rSCAN gives In substituting for Hf in hexagonal Hf2S [No. 194] (1 out of 16) an electronic density of states near the Fermi level (within about 0.4 eV) of 0.360 states/eV per atom.

BEEF-vdW predicts that SnPTe3 [P-1] has an electronic density of states near the Fermi level (within about 0.4 eV) of 0.390 states/eV per atom.

TM gives Mn substituting for V (site 1 of 2) in V4Mo3 [R-3m] (1 in 16) an electronic density of states near the Fermi level (within about 0.4 eV) of 0.841 states/eV per atom.

PBEsol predicts that a neutral Zr vacancy (11-fold site) in Zr6CoSe2 [P31m] (27-atom cell) has an electronic density of states near the Fermi level (within about 0.4 eV) of 0.790 states/eV per atom.